Calculated properties

TbBe3P3 (R-3)
functional: DFT-HSE06
remark: 4f levels left out
calculated smallest direct gap: 1.53 eV

Bi$_{2}$Sn$_{3}$Te$_{2}$S$_{4}$ (R-3m)
functional: DFT-HSE06
calculated electronic band gap: 0.26 eV

CaBi$_{4}$O$_{9}$ (P2/c)
functional: DFT-r2SCAN
F$_{vib}$(50 K): 53 meV per atom
F$_{vib}$(100 K): 50 meV per atom
F$_{vib}$(200 K): 37 meV per atom
F$_{vib}$(298 K): 15 meV per atom
F$_{vib}$(600 K): -90 meV per atom
F$_{vib}$(1000 K): -287 meV per atom

HfPdIn$_{2}$ (P4/mmm)
functional: PET-MAD-S 1.6 (machine-learned potential)
lowest zone-centre optic mode frequency (negative when imaginary): 81.53 1/cm